DFT results

## W3Sn2 in P-3m1
r2SCAN results
unit-cell volume: 1856 Å³
number of atoms in the cell: 80

## AlIn5P2As3Sb in P1
r2SCAN results
unit-cell volume: 330.3 Å³
number of formula units Z: 1

## PdSi2 in Fm-3m
r2SCAN results
unit-cell volume: 192.4 Å³
number of formula units Z: 4
volume per atom: 16.03 Å³

## ZrTiN2 in P4/mmm
OFR2 results
unit-cell volume: 43.29 Å³
number of formula units Z: 1

## Mg2Nb3Si3 in P63/mcm
PBE results
unit-cell volume: 261.6 Å³
number of formula units Z: 2
volume per atom: 16.35 Å³

## Y7V8WO32 in I-4
r2SCANh results
unit-cell volume: 1093 Å³
number of formula units Z: 2

## GdRhP in I41md
HSE06 results
unit-cell volume (Z = 4): 224.5 Å³

## MgTiO3 in C2/m
PBEsol results
unit-cell volume (20 atoms): 230.0 Å³

## Cu2O in Pn-3m
PET-MAD-S 1.6 (machine-learned potential) results
unit-cell volume (6 atoms): 76.31 Å³

## Co6PtPd in Fm-3m
PET-OMat-S (machine-learned potential) results
unit-cell volume (32 atoms): 389.0 Å³

## MgCd4S2Se3 in Imm2
r2SCAN results
unit-cell volume (20 atoms): 537.0 Å³

## VPtAl2 in P4/mmm
SCAN results
unit-cell volume: 55.76 Å³
number of atoms in the cell: 4